First-principles data

When cubic rubidium nickel trifluoride (RbNiF3) (Pm-3m, #221) is calculated with r2SCAN+U, the S_vib at 50 K is 9.0 J/(mol K), the S_vib at 100 K is 36.5 J/(mol K), the S_vib at 200 K is 92.5 J/(mol K), the S_vib at 298 K is 134.5 J/(mol K), the S_vib at 600 K is 216.5 J/(mol K) and the S_vib at 1000 K is 279.0 J/(mol K).

When Ti4O5 (I4/m, #87) is calculated with r2SCAN+U, the S_vib at 50 K is 3.6 J/(mol K), the S_vib at 100 K is 22.5 J/(mol K), the S_vib at 200 K is 86.4 J/(mol K), the S_vib at 298 K is 147.6 J/(mol K), the S_vib at 600 K is 283.5 J/(mol K) and the S_vib at 1000 K is 393.3 J/(mol K).

When Ga2KCl7 (Pna2_1, #33) is calculated with r2SCAN+rVV10, the S_vib at 50 K is 71 J/(mol K), the S_vib at 100 K is 164 J/(mol K), the S_vib at 200 K is 296 J/(mol K), the S_vib at 298 K is 385 J/(mol K), the S_vib at 600 K is 552 J/(mol K) and the S_vib at 1000 K is 678 J/(mol K).

In the lab, MoSe2 (P63/mmc) shows a standard entropy of 89.1 J/(mol K) (298.15 K, low-temperature heat capacity). When 3R-molybdenum(IV) selenide (MoSe2) (R3m, #160) is calculated with r2SCAN+rVV10, the S_vib at 50 K is 6.6 J/(mol K), the S_vib at 100 K is 24.6 J/(mol K), the S_vib at 200 K is 60.3 J/(mol K), the S_vib at 298 K is 86.4 J/(mol K), the S_vib at 600 K is 136.2 J/(mol K) and the S_vib at 1000 K is 174.0 J/(mol K).

When ZnBeGe2As4 (I-42m, #121) is calculated with r2SCAN, the S_vib at 50 K is 22.4 J/(mol K), the S_vib at 100 K is 74.4 J/(mol K), the S_vib at 200 K is 167.2 J/(mol K), the S_vib at 298 K is 234.4 J/(mol K), the S_vib at 600 K is 365.6 J/(mol K) and the S_vib at 1000 K is 465.6 J/(mol K).

When AgBa4Sb3O12 (Im-3m, #229) is calculated with r2SCAN, the S_vib at 50 K is 52 J/(mol K), the S_vib at 100 K is 172 J/(mol K), the S_vib at 200 K is 378 J/(mol K), the S_vib at 298 K is 534 J/(mol K), the S_vib at 600 K is 848 J/(mol K) and the S_vib at 1000 K is 1094 J/(mol K).

When Pr3Si6N11 (P4bm, #100) is calculated with r2SCAN, the S_vib at 50 K is 14 J/(mol K), the S_vib at 100 K is 60 J/(mol K), the S_vib at 200 K is 170 J/(mol K), the S_vib at 298 K is 276 J/(mol K), the S_vib at 600 K is 538 J/(mol K) and the S_vib at 1000 K is 770 J/(mol K).

When As2SeS2 (P21/c) is calculated with r2SCAN+rVV10, the S_vib at 50 K is 26.0 J/(mol K), the S_vib at 100 K is 65.5 J/(mol K), the S_vib at 200 K is 128.5 J/(mol K), the S_vib at 298 K is 172.5 J/(mol K), the S_vib at 600 K is 255.5 J/(mol K) and the S_vib at 1000 K is 318.5 J/(mol K).

In experiments on AlF3 (hexagonal, R-3c), the standard entropy is 66.4 J/(mol K) (298 K). We ran r2SCAN on t-aluminium trifluoride (AlF3) and found that its S_vib at 50 K is 3.2 J/(mol K), its S_vib at 100 K is 14.4 J/(mol K), its S_vib at 200 K is 43.2 J/(mol K), its S_vib at 298 K is 69.6 J/(mol K), its S_vib at 600 K is 128.4 J/(mol K) and its S_vib at 1000 K is 176.8 J/(mol K).

When ReBa2LiN4 (P2_1/m, #11) is calculated with r2SCAN, the S_vib at 50 K is 23.2 J/(mol K), the S_vib at 100 K is 65.6 J/(mol K), the S_vib at 200 K is 139.2 J/(mol K), the S_vib at 298 K is 196.0 J/(mol K), the S_vib at 600 K is 316.0 J/(mol K) and the S_vib at 1000 K is 412.0 J/(mol K).

When ZnCdO2 (Pmn2_1, #31) is calculated with r2SCAN, the S_vib at 50 K is 14.0 J/(mol K), the S_vib at 100 K is 35.6 J/(mol K), the S_vib at 200 K is 73.6 J/(mol K), the S_vib at 298 K is 104.0 J/(mol K), the S_vib at 600 K is 166.8 J/(mol K) and the S_vib at 1000 K is 216.4 J/(mol K).

When PtSnSe (P213) is calculated with r2SCAN, the S_vib at 50 K is 10.8 J/(mol K), the S_vib at 100 K is 36.9 J/(mol K), the S_vib at 200 K is 78.9 J/(mol K), the S_vib at 298 K is 106.8 J/(mol K), the S_vib at 600 K is 157.8 J/(mol K) and the S_vib at 1000 K is 195.9 J/(mol K).

We ran r2SCAN+U+rVV10 on MgCr2F12 (P-1) and found that its S_vib at 50 K is 30 J/(mol K), its S_vib at 100 K is 94 J/(mol K), its S_vib at 200 K is 222 J/(mol K), its S_vib at 298 K is 328 J/(mol K), its S_vib at 600 K is 555 J/(mol K) and its S_vib at 1000 K is 738 J/(mol K).

When PbRbIO6 (P6_322, #182) is calculated with r2SCAN, the S_vib at 50 K is 32.4 J/(mol K), the S_vib at 100 K is 76.5 J/(mol K), the S_vib at 200 K is 153.0 J/(mol K), the S_vib at 298 K is 216.0 J/(mol K), the S_vib at 600 K is 351.0 J/(mol K) and the S_vib at 1000 K is 459.9 J/(mol K).

When spinel Sc2CdSe4 is calculated with r2SCAN+rVV10, the S_vib at 50 K is 32.2 J/(mol K), the S_vib at 100 K is 93.1 J/(mol K), the S_vib at 200 K is 189.7 J/(mol K), the S_vib at 298 K is 254.1 J/(mol K), the S_vib at 600 K is 373.1 J/(mol K) and the S_vib at 1000 K is 461.3 J/(mol K).

When TaW7 (Im-3m) is calculated with r2SCAN, the S_vib at 50 K is 16.0 J/(mol K), the S_vib at 100 K is 76.0 J/(mol K), the S_vib at 200 K is 184.0 J/(mol K), the S_vib at 298 K is 256.8 J/(mol K), the S_vib at 600 K is 392.8 J/(mol K) and the S_vib at 1000 K is 493.6 J/(mol K).

When NiCN2 (P63/mmc) is calculated with r2SCAN, the S_vib at 50 K is 2.0 J/(mol K), the S_vib at 100 K is 11.6 J/(mol K), the S_vib at 200 K is 38.0 J/(mol K), the S_vib at 298 K is 61.6 J/(mol K), the S_vib at 600 K is 114.0 J/(mol K) and the S_vib at 1000 K is 158.8 J/(mol K).

We ran r2SCAN+rVV10 on ThAg2Cs2Se4 (C2/m, #12) and found that its S_vib at 50 K is 83.7 J/(mol K), its S_vib at 100 K is 193.5 J/(mol K), its S_vib at 200 K is 333.0 J/(mol K), its S_vib at 298 K is 419.4 J/(mol K), its S_vib at 600 K is 575.1 J/(mol K) and its S_vib at 1000 K is 689.4 J/(mol K).

We ran r2SCAN+rVV10 on KMgSb (P4/nmm) and found that its S_vib at 50 K is 15.3 J/(mol K), its S_vib at 100 K is 44.4 J/(mol K), its S_vib at 200 K is 87.3 J/(mol K), its S_vib at 298 K is 115.2 J/(mol K), its S_vib at 600 K is 166.2 J/(mol K) and its S_vib at 1000 K is 204.3 J/(mol K).

When IrCs2OCl5 (Cmcm, #63) is calculated with r2SCAN+rVV10, the S_vib at 50 K is 68.4 J/(mol K), the S_vib at 100 K is 150.3 J/(mol K), the S_vib at 200 K is 270.0 J/(mol K), the S_vib at 298 K is 349.2 J/(mol K), the S_vib at 600 K is 498.6 J/(mol K) and the S_vib at 1000 K is 612.0 J/(mol K).

We ran r2SCAN on SnAl2Ga3La3O14 (P321, #150) and found that its S_vib at 50 K is 39 J/(mol K), its S_vib at 100 K is 129 J/(mol K), its S_vib at 200 K is 313 J/(mol K), its S_vib at 298 K is 467 J/(mol K), its S_vib at 600 K is 807 J/(mol K) and its S_vib at 1000 K is 1083 J/(mol K).

When AgYP2Se6 (P-31c, #163) is calculated with r2SCAN+rVV10, the S_vib at 50 K is 77 J/(mol K), the S_vib at 100 K is 168 J/(mol K), the S_vib at 200 K is 299 J/(mol K), the S_vib at 298 K is 387 J/(mol K), the S_vib at 600 K is 553 J/(mol K) and the S_vib at 1000 K is 679 J/(mol K).

We ran r2SCAN+rVV10 on Al2LiNaTe4 (I-4, #82) and found that its S_vib at 50 K is 60.0 J/(mol K), its S_vib at 100 K is 128.8 J/(mol K), its S_vib at 200 K is 232.8 J/(mol K), its S_vib at 298 K is 304.8 J/(mol K), its S_vib at 600 K is 438.4 J/(mol K) and its S_vib at 1000 K is 539.2 J/(mol K).

When Fe-Cl boracite (Fe3B7O13Cl) (R3c, #161) is calculated with r2SCAN+U, the S_vib at 50 K is 10 J/(mol K), the S_vib at 100 K is 55 J/(mol K), the S_vib at 200 K is 166 J/(mol K), the S_vib at 298 K is 276 J/(mol K), the S_vib at 600 K is 564 J/(mol K) and the S_vib at 1000 K is 830 J/(mol K).